First-principles data

formula & symmetry & case & functional & result \\
\hline
Cu$_2$CdSiSe$_4$ & I$\bar{4}$2m & - & r²SCAN & lowest optical phonon at the zone centre (negative if imaginary) 46.77 cm⁻¹; mean lattice thermal conductivity at 300 K 3.446 W/(m K); lattice thermal conductivity across the c axis at 300 K 3.646 W/(m K); lattice thermal conductivity along the c axis at 300 K 3.045 W/(m K); mean lattice thermal conductivity at 300 K with a single isotope of each element 3.477 W/(m K) \\
LaPbO$_2$Br & I4mm & +1% biaxial strain in the (001) plane & GGA-PBEsol & lowest optical phonon at the zone centre (negative if imaginary) 62.22 cm⁻¹; mean electronic relative permittivity 5.183; long-wavelength refractive index (mean over directions) 2.277; birefringence (extraordinary less ordinary index) -0.107 \\
wurtzite BP & - & +2.25% biaxial strain in the (11-20) plane & WC & lowest optical phonon at the zone centre (negative if imaginary) 210.3 cm⁻¹ \\
GaAlN$_2$ & Pmmn & - & GGA-PBEsol & lowest optical phonon at the zone centre (negative if imaginary) 151.6 cm⁻¹; mean lattice thermal conductivity at 300 K 16.91 W/(m K); mean lattice thermal conductivity at 300 K with a single isotope of each element 17.01 W/(m K) \\
La$_2$AuO$_2$ & I4/mmm & - & GGA-PBEsol & lowest optical phonon at the zone centre (negative if imaginary) 47.53 cm⁻¹; resistivity from phonons at 300 K (in the basal plane) 16.83 μΩ cm; resistivity from phonons at 300 K (along c) 327.2 μΩ cm; electron-phonon coupling constant λ 0.238; electrons' mean free path at 300 K 10.74 nm \\
Ag$_2$HgSnS$_3$Se & Cm & +2% uniaxial strain along [010] & r²SCAN & lowest optical phonon at the zone centre (negative if imaginary) 18.42 cm⁻¹ \\
ZrTiMo & P3m1 & - & GGA-PBEsol & lowest optical phonon at the zone centre (negative if imaginary) 143.9 cm⁻¹; resistivity from phonons at 300 K (in the basal plane) 87.17 μΩ cm; resistivity from phonons at 300 K (along c) 24.83 μΩ cm; electron-phonon coupling constant λ 0.707; electrons' mean free path at 300 K 3.032 nm \\
wurtzite MgTe & - & +1.5% shear strain between [11-20] and [0001] & GGA-PBEsol & lowest optical phonon at the zone centre (negative if imaginary) 36.30 cm⁻¹; mean lattice thermal conductivity at 300 K 8.046 W/(m K); lattice thermal conductivity across the c axis at 300 K 7.706 W/(m K); lattice thermal conductivity along the c axis at 300 K 8.726 W/(m K); mean lattice thermal conductivity at 300 K with a single isotope of each element 8.273 W/(m K) \\
RuCo2Ni2 & R-3m & +1.6% biaxial strain in the (0001) plane, other dimensions held & r²SCAN & lowest optical phonon at the zone centre (negative if imaginary) 76.81 cm⁻¹ \\
TiTa$_2$Ru & F$\bar{4}$3m & at 9 GPa & HSE & lowest optical phonon at the zone centre (negative if imaginary) 179.6 cm⁻¹ \\
Hg$_2$Mg$_4$SeTe$_5$ & P3m1 & -1.6% uniaxial strain along [11-20] & PET-OMat-S (machine-learned potential) & lowest optical phonon at the zone centre (negative if imaginary) 15.50 cm⁻¹ \\
GaAl6N3P4 & R3m & - & PET-MAD-S 1.6 (machine-learned potential) & lowest optical phonon at the zone centre (negative if imaginary) 61.16 cm⁻¹ \\
Mg$_3$Hg$_2$Se$_3$Te$_2$ & Cm & - & r²SCAN & lowest optical phonon at the zone centre (negative if imaginary) 19.13 cm⁻¹ \\
CoFeO$_3$ & R3c & on the lattice of TiFeO3 & SevenNet-0 (machine-learned potential) & lowest optical phonon at the zone centre (negative if imaginary) 53.98 cm⁻¹ \\
CaZrP$_2$O$_8$ & C2/m & - & MACE-MPA-0+D3(BJ) (machine-learned potential) & lowest optical phonon at the zone centre (negative if imaginary) 52.90 cm⁻¹ \\
ZnScSe2 & R-3m & - & HISS & lowest optical phonon at the zone centre (negative if imaginary) 57.60 cm⁻¹ \\
LiPbNO & R3m & - & SevenNet-l3i5 (machine-learned potential) & lowest optical phonon at the zone centre (negative if imaginary) 96.12 cm⁻¹ \\
TiAlBr$_6$ & R$\bar{3}$ & - & GGA-PBEsol & lowest optical phonon at the zone centre (negative if imaginary) 68.44 cm⁻¹ \\
InGa$_2$Al$_2$Sb$_5$ & Cm & - & GGA-PBEsol & lowest optical phonon at the zone centre (negative if imaginary) 39.21 cm⁻¹ \\
AlBN$_2$ & P$\bar{4}$m2 & -1.5% biaxial strain in the (110) plane & GGA-PBEsol & lowest optical phonon at the zone centre (negative if imaginary) 229.5 cm⁻¹; mean electronic relative permittivity 4.783; long-wavelength refractive index (mean over directions) 2.187 \\
PdCuGa$_2$ & P4/mmm & - & HSE03 & lowest optical phonon at the zone centre (negative if imaginary) 84.55 cm⁻¹ \\
TaAlPt$_4$ & F$\bar{4}$3m & - & MACE-MPA-0 (machine-learned potential) & lowest optical phonon at the zone centre (negative if imaginary) -90.91 cm⁻¹ \\
NaBa4CuC2O10 & I-42m & at 12 GPa & r²SCAN & lowest optical phonon at the zone centre (negative if imaginary) 26.69 cm⁻¹; mean electronic relative permittivity 3.675; long-wavelength refractive index (mean over directions) 1.917; birefringence (extraordinary less ordinary index) -0.054 \\
Mg$_3$HgO$_4$ & P$\bar{6}$m2 & - & SevenNet-l3i5 (machine-learned potential) & lowest optical phonon at the zone centre (negative if imaginary) -196.1 cm⁻¹ \\
K$_2$S$_2$O$_5$ & P2$_1$/m & -2.25% biaxial strain in the (001) plane & r²SCAN & lowest optical phonon at the zone centre (negative if imaginary) 56.99 cm⁻¹ \\
TiZn$_2$Si & P4/mmm & +1% biaxial strain in the (001) plane & SOGGA & lowest optical phonon at the zone centre (negative if imaginary) 158.9 cm⁻¹ \\
Cd$_5$SSe$_2$Te$_2$ & R3m & - & PET-OMat-S (machine-learned potential) & lowest optical phonon at the zone centre (negative if imaginary) -41.29 cm⁻¹ \\
Pb5SnTe6 & C2/m & - & GFN1-xTB (tight binding) & lowest optical phonon at the zone centre (negative if imaginary) 37.21 cm⁻¹ \\
Na$_2$CdSiSeTe$_3$ & Cm & - & SevenNet-l3i5 (machine-learned potential) & lowest optical phonon at the zone centre (negative if imaginary) 43.08 cm⁻¹ \\
Ag$_2$HgGaF$_6$ & C2/m & - & r²SCAN & lowest optical phonon at the zone centre (negative if imaginary) 35.43 cm⁻¹ \\
Sn6SSeTe4 & P3m1, trigonal & - & rVV10 & lowest optical phonon at the zone centre (negative if imaginary) 10.53 cm⁻¹ \\
YPdP & P6$_3$/mmc & +3% biaxial strain in the (0001) plane & vdW-DF2 & lowest optical phonon at the zone centre (negative if imaginary) -60.06 cm⁻¹ \\